Simulation summary

- trigonal NbTa₂SiC₄ in P3m1: HSE06 cell volume V (Z = 1) 104.2 Å³
- Sc6Ge2BiTe3 in C2/m: r2SCAN cell volume (24 atoms) 586.1 Å³